DFT results

Q: What does r2SCAN+D4 give for Co₂Al₅ (space group P6₃/mmc)?
A: The unit cell volume is 373.5 Å³ and the number of formula units Z is 4.

Q: What does DFT-r2SCAN give for Pr₃O₄Br (space group Cmcm)?
A: The unit cell volume is 648.0 Å³ and the number of formula units Z is 4.

Q: What does DFT-PBE give for LaZnBiO (space group P4/nmm)?
A: The unit cell volume is 182.4 Å³ and the number of atoms in the cell is 8.

Task: estimate the PBE+D3(BJ) result for SeS₅ (space group C2).
Answer: unit cell volume (12 atoms) 286.1 Å³

Q: What does DFT-PBEsol give for Sc₂TaNbO₈ (space group C2)?
A: The unit cell volume (24 atoms) is 260.8 Å³ and the volume per atom is 10.87 Å³.

Task: estimate the DFT-PBE result for orthorhombic barium indate.
Answer: unit cell volume (36 atoms) 631.4 Å³

Task: estimate the r2SCAN+rVV10 result for Be3PtTe4 (space group P42/mmc).
Answer: unit cell volume 372.2 Å³ and number of formula units Z 2

Q: What does DFT-r2SCAN give for Sc₂Se₂S (space group Immm)?
A: The unit cell volume (10 atoms) is 232.0 Å³.